{"formula": "Ga4Ca3O9", "sg": "Cmm2, orthorhombic", "xc": "r2SCAN", "remark": "signs depend on the cell's orientation", "SHG coefficient d32 [pm/V]": -0.59, "SHG coefficient d33 [pm/V]": 0.58, "SHG coefficient d31 [pm/V]": -0.10}
{"formula": "PbTl3Cs3Br8", "sg": "R-3m, rhombohedral", "xc": "r2SCAN+rVV10", "distance to the convex hull [meV/atom]": 57, "atomization energy per atom [eV per atom]": 3.00, "density [g/cc]": 4.79, "ΔHf (incl. SOC) [eV per atom]": -1.317}
{"formula": "Al2CuSrSi", "sg": "I4mm, tetragonal", "xc": "r2SCAN", "E_f [eV per atom]": -0.4}
{"formula": "C28H22N4O2", "sg": "P-1, triclinic", "xc": "r2SCAN+rVV10", "N 2p PDOS per atom integrated over occupied states": 3.4, "centroid of the occupied N 2p PDOS (E_VBM = 0) [eV]": -5.22}
{"formula": "Dy2O3", "sg": "Ia-3, cubic", "case": "lithium at an interstitial site, Δμ at the growth limit of lowest defect ΔHf", "xc": "r2SCAN with HSE06 band edges", "remark": "further charges may be stable", "formation energy for EF in the middle of the band gap [eV]": -0.93}
{"formula": "SrGeO3", "sg": "P21/c", "xc": "r2SCAN", "size of the Ge NMR quadrupolar coupling CQ [MHz]": 39.8, "max. NQR freq. (Ge) [MHz]": 6.45}
{"formula": "AlMnTa6", "sg": "Pm-3, cubic", "xc": "r2SCAN", "imaginary part of the interband dielectric function at 0.5 eV": 87, "imaginary part of the interband dielectric function at 0.75 eV": 71, "imaginary part of the interband dielectric function at 1 eV": 63, "imaginary part of the interband dielectric function at 1.25 eV": 54, "imaginary part of the interband dielectric function at 1.5 eV": 46, "imaginary part of the interband dielectric function at 2 eV": 31}
{"formula": "monoclinic Y2SiO5(10-1)/rhombohedral CuAlO2(01-12)", "xc": "r2SCAN+rVV10 with HSE06 band edges", "VBM of Y2SiO5 relative to CuAlO2 [eV]": -2.28, "CBM of Y2SiO5 relative to CuAlO2 [eV]": 0.78}
{"formula": "Ta2OsSi", "sg": "P42/n", "case": "(100) surface", "xc": "PBEsol", "WF [eV]": 4.7}
{"formula": "GaNb4GeC2", "sg": "P-6m2, hexagonal", "xc": "r2SCAN", "shortest Nb–C bond length [Å]": 2.19, "shortest Nb–Ge bond length [Å]": 2.72, "shortest Nb–Ga bond length [Å]": 2.81}
{"formula": "WTe2/Mo0.25W0.75Se2 vdW heterojunction", "xc": "r2SCAN+rVV10 with HSE06 band edges", "remark": "this method failed a lab check: barrier for holes", "VBM of Mo0.25W0.75Se2 relative to WTe2 [eV]": -0.610}
{"formula": "Mo2InKO8", "sg": "Pnma, orthorhombic", "xc": "r2SCAN", "mh* (∥ a) [mₑ]": 4.0, "hole effective mass along the c axis [mₑ]": 6.0, "b-axis hole effective mass [mₑ]": 8.5}